formula; symmetry; case; method; remark; result
PdHfSrAs2; I-4m2; on the lattice of SrHfNiAs2; PBEsol; -; frequency of the lowest Γ-point optical mode (negative values denote imaginary frequencies) 80.68 cm⁻¹
ferroelectric NbLiO3; R3c; -; WC; -; frequency of the lowest Γ-point optical mode (negative values denote imaginary frequencies) 147.9 cm⁻¹
MgCu2Ga; P4/mmm; -; r2SCAN; doubtful; frequency of the lowest Γ-point optical mode (negative values denote imaginary frequencies) 76.67 cm⁻¹
Pd8B3C; P422; -; SevenNet-l3i5 (machine-learned potential); -; frequency of the lowest Γ-point optical mode (negative values denote imaginary frequencies) -190.9 cm⁻¹
ZrNi6Al; P4/mmm; at 4 GPa; r2SCAN; -; frequency of the lowest Γ-point optical mode (negative values denote imaginary frequencies) 147.2 cm⁻¹
Mn2PtFe3; Cmmm; on the lattice of Fe3PtPd2; r2SCAN; -; frequency of the lowest Γ-point optical mode (negative values denote imaginary frequencies) 115.0 cm⁻¹
Sr3SeTe2; P-3m1; -; PBEsol; -; "frequency of the lowest Γ-point optical mode (negative values denote imaginary frequencies) 66.74 cm⁻¹; mean high-frequency relative permittivity 6.047; n∞ (orientational average) 2.459; birefringence (ne − no) -0.010"
Pt4V; I4/m; -; PBEsol; -; frequency of the lowest Γ-point optical mode (negative values denote imaginary frequencies) 104.9 cm⁻¹